Task: estimate the r²SCAN+D3(BJ)+SOC result for WMoRu6 [P-6m2].
Answer: conventional cell volume (8 atoms) 110.9 Å³

Q: What does HSE06 give for marcasite-type osmium diantimonide?
A: The conventional cell volume is 127.5 Å³, the number of formula units Z is 2 and the volume per atom is 21.25 Å³.

Task: estimate the r²SCAN+U+rVV10 result for Ag2Cu(SeO3)2 [C2/m].
Answer: conventional cell volume 323.4 Å³ and number of atoms in the cell 22

Task: estimate the r2SCAN result for orthorhombic Be₂B₂O₅ [Pbcn].
Answer: conventional cell volume 256.7 Å³, number of formula units Z 4 and volume per atom 7.130 Å³

Q: What does HSE06 give for rhombohedral cadmium lead chloride CdPbCl₆ [R-3]?
A: The conventional cell volume (hexagonal axes, Z = 3) is 641.2 Å³.

Q: What does PBEsol give for trigonal Mg₄S₃Te [P3m1]?
A: The conventional cell volume (8 atoms) is 199.0 Å³.

Task: estimate the EAM (force field) result for Ta2AlCo5 [C222].
Answer: conventional cell volume (16 atoms) 207.9 Å³

Q: What does PBEsol give for MnNiTi2O6 [R3] (remark: not the ground state)?
A: The conventional cell volume (hexagonal axes) is 305.2 Å³ and the number of formula units Z is 3.

Task: estimate the MACE-MPA-0 (machine-learned potential) result for Sc3InN4 [C2/c].
Answer: conventional cell volume (32 atoms) 376.7 Å³ and volume per atom 11.77 Å³

Q: What does LDA give for rhombohedral lead tin selenide PbSnSe₂ [R-3m]?
A: The conventional cell volume (hexagonal axes, Z = 3) is 317.4 Å³.

Task: estimate the r²SCAN+rVV10 result for cubic cesium calcium tin bromide Cs₂CaSnBr₆ [Fm-3m].
Answer: conventional cell volume (40 atoms) 1510 Å³ and volume per atom 37.76 Å³

Task: estimate the MACE-MPA-0 (machine-learned potential) result for orthorhombic zirconium silicate (ZrSiO₄) [Pmc2₁].
Answer: conventional cell volume 215.2 Å³ and number of atoms in the cell 12